formula, symmetry, system, method, remark, result
Ca1 Cu1 La1 S1 Se2, Cmcm, hole carriers, HSE06 with spin–orbit coupling, -, "Seebeck coefficient (1e+18 cm⁻³ doping, 600 K) 634 μV K⁻¹; Seebeck coefficient (1e+19 cm⁻³ doping, 600 K) 438 μV K⁻¹; Seebeck coefficient (1e+20 cm⁻³ doping, 600 K) 256 μV K⁻¹; Seebeck coefficient (1e+21 cm⁻³ doping, 600 K) 125 μV K⁻¹"
Al17 N3 O21, P1, conduction-band electrons, r2SCAN with spin–orbit coupling, -, "Seebeck coefficient (1e+18 cm⁻³ doping, 600 K) -463 μV K⁻¹; Seebeck coefficient (1e+19 cm⁻³ doping, 600 K) -268 μV K⁻¹; Seebeck coefficient (1e+20 cm⁻³ doping, 600 K) -103 μV K⁻¹"
ScNbS4, C2/m, holes, r2SCAN with spin–orbit coupling, "The undoped crystal's own electrons and holes change the coefficient by 10 μV/K or more up to 10²⁰ per cm³ at 300 K, up to 10²⁰ at 600 K and up to 10²⁰ at 900 K, and the second set's often at heavier doping and lower temperature too. Those values, of which some even have their sign reversed, hang on the gap, and on giving electrons and holes the same relaxation time. r2SCAN usually makes a gap too narrow. HSE06 gives these bands a gap of 0.32 eV", "Seebeck coefficient (1e+18 cm⁻³ doping, 600 K) -22 μV K⁻¹; Seebeck coefficient (1e+19 cm⁻³ doping, 600 K) -12 μV K⁻¹; Seebeck coefficient (1e+20 cm⁻³ doping, 600 K) 78 μV K⁻¹; Seebeck coefficient (1e+21 cm⁻³ doping, 600 K) 91 μV K⁻¹"
Cr2 K2 O8 Pb1, R3̄m, conduction-band electrons, HSE06 with spin–orbit coupling, -, "Seebeck coefficient (1e+18 cm⁻³ doping, 600 K) -670 μV K⁻¹; Seebeck coefficient (1e+19 cm⁻³ doping, 600 K) -471 μV K⁻¹; Seebeck coefficient (1e+20 cm⁻³ doping, 600 K) -273 μV K⁻¹; Seebeck coefficient (1e+21 cm⁻³ doping, 600 K) -90 μV K⁻¹"
Au1 Ba1 La1 Se2 Te1, Cmcm, conduction-band electrons, HSE06 with spin–orbit coupling, -, "Seebeck coefficient (1e+18 cm⁻³ doping, 600 K) -600 μV K⁻¹; Seebeck coefficient (1e+19 cm⁻³ doping, 600 K) -402 μV K⁻¹; Seebeck coefficient (1e+20 cm⁻³ doping, 600 K) -209 μV K⁻¹; Seebeck coefficient (1e+21 cm⁻³ doping, 600 K) -58 μV K⁻¹"
Ba4As2S, I-42d, electrons, HSE06 with spin–orbit coupling, -, "Seebeck coefficient (1e+18 cm⁻³ doping, 600 K) -582 μV K⁻¹; Seebeck coefficient (1e+19 cm⁻³ doping, 600 K) -385 μV K⁻¹; Seebeck coefficient (1e+20 cm⁻³ doping, 600 K) -201 μV K⁻¹; Seebeck coefficient (1e+21 cm⁻³ doping, 600 K) -64 μV K⁻¹"
Ba3 C3 Ir1 N3, P6₃/m, conduction-band electrons, HSE06 with spin–orbit coupling, -, "Seebeck coefficient (1e+18 cm⁻³ doping, 600 K) -538 μV K⁻¹; Seebeck coefficient (1e+19 cm⁻³ doping, 600 K) -341 μV K⁻¹; Seebeck coefficient (1e+20 cm⁻³ doping, 600 K) -160 μV K⁻¹"
N1 Sb1 Sr2 Zn1, P2₁/m, hole carriers, HSE06 with spin–orbit coupling, -, "Seebeck coefficient (1e+18 cm⁻³ doping, 600 K) 495 μV K⁻¹; Seebeck coefficient (1e+19 cm⁻³ doping, 600 K) 301 μV K⁻¹; Seebeck coefficient (1e+20 cm⁻³ doping, 600 K) 136 μV K⁻¹"
Sr4SnSe5, I4, holes, r2SCAN with spin–orbit coupling, -, "Seebeck coefficient (1e+18 cm⁻³ doping, 600 K) 658 μV K⁻¹; Seebeck coefficient (1e+19 cm⁻³ doping, 600 K) 460 μV K⁻¹; Seebeck coefficient (1e+20 cm⁻³ doping, 600 K) 260 μV K⁻¹; Seebeck coefficient (1e+21 cm⁻³ doping, 600 K) 47 μV K⁻¹"
Al2 B2 O7 Sr1, R3̄c, conduction-band electrons, HSE06 with spin–orbit coupling, -, "Seebeck coefficient (1e+18 cm⁻³ doping, 600 K) -501 μV K⁻¹; Seebeck coefficient (1e+19 cm⁻³ doping, 600 K) -305 μV K⁻¹; Seebeck coefficient (1e+20 cm⁻³ doping, 600 K) -127 μV K⁻¹"
4H-CdBr₂, -, conduction-band electrons, r2SCAN with spin–orbit coupling, -, "Seebeck coefficient (1e+18 cm⁻³ doping, 600 K) -426 μV K⁻¹; Seebeck coefficient (1e+19 cm⁻³ doping, 600 K) -234 μV K⁻¹; Seebeck coefficient (1e+20 cm⁻³ doping, 600 K) -85 μV K⁻¹"
La1 N1 O2 Ti1, I2₁2₁2₁, conduction-band electrons, HSE06 with spin–orbit coupling, -, "Seebeck coefficient (1e+18 cm⁻³ doping, 600 K) -633 μV K⁻¹; Seebeck coefficient (1e+19 cm⁻³ doping, 600 K) -436 μV K⁻¹; Seebeck coefficient (1e+20 cm⁻³ doping, 600 K) -250 μV K⁻¹; Seebeck coefficient (1e+21 cm⁻³ doping, 600 K) -117 μV K⁻¹"